| crystal | space group | method | result |
|---|---|---|---|
| Fe3As | Cmcm, no. 63 | DFT-r2SCAN | net moment per formula unit 7.99 μB |
| Cu2Ru2O5 | P-1, no. 2 | DFT-r2SCAN | magnetic moment 0.88 μB per formula unit |
| V3MoO4(AsO4)4 | P2 | r2SCAN+rVV10 | total magnetic moment 0.00 μB/formula unit |
| TaS | P-6m2, no. 187 | DFT-r2SCAN | net moment per formula unit 0.00 μB |